Calculated properties

We ran DFT (r2SCAN) on CuAgF4 in C2/c and found that its shear modulus G is 19.3 GPa, its Young's modulus is 52.3 GPa, its Poisson's ratio σ is 0.36, its density is 5.44 g cm⁻³, its hydrostatic bulk modulus is 58.5 GPa and its universal anisotropy index A^U is 0.58. We ran DFT (r2SCAN) on YFeBN in P4/nmm and found that its ωp is 3.04 eV, its RMS Fermi velocity is 3.16 ×10⁵ m/s, its ρ0λ product is 19.0 ×10⁻¹⁶ Ω m², its min. plasma freq. is 1.91 eV, its ħω_p (max) is 3.47 eV and its ρλ along the most favorable axis is 15.4 ×10⁻¹⁶ Ω m².